formula; space group; method; band gap by r2SCAN with spin-orbit coupling [eV]
ZrAsTe; Immm, orthorhombic; r2SCAN with spin-orbit coupling; 0.00